Computed values

Compound	Space group	System	Theory	Result
Sb2TeS2	R-3m	holes	HSE06 + SOC	peak thermoelectric power factor per relaxation time at 300 K 32 ×10¹⁰ W/(m K² s); peak thermoelectric power factor per relaxation time at 600 K 70 ×10¹⁰ W/(m K² s); peak thermoelectric power factor per relaxation time at 900 K 100 ×10¹⁰ W/(m K² s)
tetragonal copper manganese sulfide CuMnS2	I-42d	-	r2SCAN meta-GGA	spontaneous magnetization 0.62 T; P(EF) 100 %
orthorhombic rubidium manganese sulfide Rb2Mn3S4	Ibam	-	r2SCAN+rVV10	density-of-states mass of conduction electrons 6.6 m0; effective density of states in the conduction band at 300 K 4.2e+20 cm^-3; energy difference from the first conduction band to the next with the same spin 0.01 eV; hole effective mass mh* 3.9 m0; hole density-of-states effective mass 6.1 m0; 300 K effective density of valence-band states NV 3.8e+20 cm^-3
trigonal magnesium cadmium phosphide MgCd2P2	P-3m1	-	r2SCAN meta-GGA	hole eff. mass (ab plane) 0.98 m0; mh* (∥ c) 0.29 m0